| Crystal | Space group | Theory | Result |
|---|---|---|---|
| VTlAg₂O₄ | Pmn2₁, orthorhombic | PBE+U | volume of the unit cell 265.3 Å³; number of formula units Z 2 |
| RhLa₂Sr | R3m, rhombohedral | DFT (r2SCAN) | volume of the unit cell (hexagonal axes, Z = 3) 470.0 Å³ |
| Ti4O5 | I4/m | DFT (r2SCAN) | volume of the unit cell (18 atoms) 180.2 Å³ |
| NiPd₃Mo | C2/c, monoclinic | DFT (r2SCAN) | volume of the unit cell (20 atoms) 281.3 Å³ |
| P₂Se₅ | P2₁/c, monoclinic | r2SCAN0 | volume of the unit cell (Z = 4) 830.2 Å³; volume per atom 29.65 Å³ |
| Ni₃Co₂ | I4/mmm, tetragonal | EAM (force field) | volume of the unit cell 118.1 Å³; number of atoms in the cell 10 |
| PtIrMoW | Pmmm, orthorhombic | optPBE-vdW | volume of the unit cell 61.66 Å³; number of formula units Z 1; volume per atom 15.41 Å³ |
| MoFe₃ | Pm3̄n, cubic | PET-OMat-S (machine-learned potential) | volume of the unit cell 99.92 Å³; number of atoms in the cell 8 |